DFT results

TaCl3 [C2/m] by DFT (PBEsol) => E_f -1.27 eV atom⁻¹; vs experiment: TaCl3 (cubic): formation enthalpy = -552.3 kJ/mol (298 K)
BaHfSiO5 [C2/c, no. 15] by DFT (PBEsol) => E_f -3.21 eV atom⁻¹
Ba4SiI4 [C2/m, no. 12] by r2SCAN+rVV10 => E_f -1.58 eV atom⁻¹
Mg3GaN [Pm-3m, no. 221] by OFR2 => E_f -0.44 eV atom⁻¹
Ba2CdGa2O6 [C2/m, no. 12] by r2SCAN+D3(BJ)-ATM => E_f -2.16 eV atom⁻¹
kiddcreekite Cu6SnWS8 by DFT (r2SCAN) => E_f -0.49 eV atom⁻¹
Na3Tl3PbCl8 [R-3m, no. 166] by r2SCAN+rVV10 => E_f -1.59 eV atom⁻¹
Ta2CP [P6_3/mmc, no. 194] by DFT (r2SCAN) => E_f -0.83 eV atom⁻¹
La4As3N [Pm-3m, no. 221] by MACE-MPA-0 (machine-learned potential) => E_f -1.28 eV atom⁻¹
ordered ScMg0.8Zn0.2 [P4/mmm, no. 123] by DFT (r2SCAN) => E_f -0.11 eV atom⁻¹
RbKLaYO4 [P2/m, no. 10] by hybrid DFT (HSE06) => E_f -2.73 eV atom⁻¹
ScAuGa [P-6m2, no. 187] by DFT (r2SCAN) => E_f -0.80 eV atom⁻¹
PtAu [P6_3/mmc, no. 194] by DFT (r2SCAN) => E_f 0.03 eV atom⁻¹
V3Nb7 [C2/m, no. 12] by SevenNet-l3i5 (machine-learned potential) => E_f 0.05 eV atom⁻¹
Cs3Ca2PuCl9 [P-3m1, no. 164] by r2SCAN+rVV10 => E_f -2.55 eV atom⁻¹
inverse spinel CuGa2O4 [Imma, no. 74] by DFT (r2SCAN) => E_f -1.68 eV atom⁻¹; vs experiment: CuGa2O4 (Fd-3m): formation enthalpy = -1228 kJ/mol, or -1.8182 eV/atom (298 K)
Sr4IrAg3 [R-3m, no. 166] by PET-OMat-S (machine-learned potential) => E_f -0.23 eV atom⁻¹
Rb2BiTe2 [Cmc21] by r2SCAN+rVV10 => E_f -0.81 eV atom⁻¹
BiAsO3 [P2_1/c, no. 14] by r2SCAN+rVV10 => E_f -1.40 eV atom⁻¹
C4H9PO4S [Pc, no. 7] by optB88-vdW (remark: doubtful: it includes the strain energy of another functional's geometry) => E_f -0.48 eV atom⁻¹
orthorhombic PbCl2 by r2SCAN0 => E_f -1.40 eV atom⁻¹; vs experiment: formation enthalpy = -359.1 kJ/mol (C23, 298 K)
MnSe2O5 [C2/c, no. 15] by r2SCAN+U => E_f -1.23 eV atom⁻¹
RbAuO [I4/mmm, no. 139] by DFT (r2SCAN) => E_f -0.94 eV atom⁻¹
Pd6PbSb [P4/mmm] by N12 => E_f -0.42 eV atom⁻¹